Simulation summary

compound & symmetry & functional & result \\
\hline
hafnium trisulphide & P2₁/m, #11 & PBE+D3(BJ) & unit cell volume (Z = 2) 159.0 Å³ \\
ordered Mg₀.₅Zn₀.₅Se & P3m1, #156 & LDA & unit-cell volume 93.34 Å³; number of atoms in the cell 4; volume per atom 23.34 Å³ \\
ordered RbAl₀.₇₅Ga₀.₂₅O₂ & P4̄m2, #115 & SevenNet-0+D3(BJ) (machine-learned potential) & conventional cell volume (16 atoms) 270.0 Å³; volume per atom 16.88 Å³ \\
PtNiAl2 & I-4m2 & MS-PBEl & cell volume (8 atoms) 105.8 Å³; volume per atom 13.23 Å³ \\
MgNbPt₂ & P4/mmm, #123 & r2SCAN+D3(BJ)-ATM & volume of the conventional unit cell (4 atoms) 62.76 Å³ \\
Ti2Au3 & C2/m & HSEsol & cell volume 164.3 Å³; number of formula units Z 2 \\
Si₅Ge₃ & P4̄3m, #215 & r²SCAN & conventional cell volume 169.1 Å³; number of formula units Z 1 \\
MoTi2S4Se2 & P-3m1 & r2SCAN+rVV10 & unit cell volume 176.6 Å³; number of formula units Z 1 \\
LaNi₄Ge & Cmmm, #65 & HSE06 & cell volume (12 atoms) 174.4 Å³ \\
Na2SbO3 & C2/m & r²SCAN & conventional cell volume (24 atoms) 298.6 Å³; volume per atom 12.44 Å³ \\
Cu₂GaAlS₄ & I4̄, #82 & HSE06 & volume of the conventional unit cell 301.0 Å³; number of formula units Z 2; volume per atom 18.81 Å³ \\
Mg₈Pd₂In₃ & Cmmm, #65 & r²SCAN & unit cell volume (26 atoms) 572.3 Å³ \\